First-principles data

[r2SCAN+rVV10] TiSiN₂F (R3m, rhombohedral) (remark: the magnetic order is undecided): magnetic moment per formula unit = 0.8 μB
[r²SCAN] double perovskite NaBa₂IO₆: magnetic moment per formula unit = 0.00 μB
[r2SCAN+rVV10] Ca₂CdZn₂Se₅ (I4̄m2, tetragonal): magnetic moment per formula unit = 0.00 μB
[PBEsol] Sc3Hf2ZrFeTe2 (Amm2) (remark: doubtful): magnetic moment per formula unit = 0.14 μB
[r²SCAN] IrNiCu (P3m1) (remark: another spin order may be lower): magnetic moment per formula unit = 0.91 μB
[optB86b-vdW] KNbTe₂ (P6₃/mmc, hexagonal): magnetic moment per formula unit = 0.00 μB
[LDA] spinel cadmium chromium selenide: magnetic moment per formula unit = 6.00 μB
[r²SCAN] Mn2Sn (P63/mmc): magnetic moment per formula unit = 0.00 μB
[r2SCAN+rVV10] BeICl (Pna2₁, orthorhombic): magnetic moment per formula unit = 0.00 μB
[HSE06] CaMnF6 (Fm-3m) (remark: other calculations of this phase find no net moment): magnetic moment per formula unit = 3.00 μB
[r²SCAN] Zr₅Al₂Sn (I4/mcm, tetragonal): magnetic moment per formula unit = 1.06 μB
[HSE06] Fe₆Sc₂N (P4/mmm, tetragonal) (remark: another spin order may be lower): magnetic moment per formula unit = 12.64 μB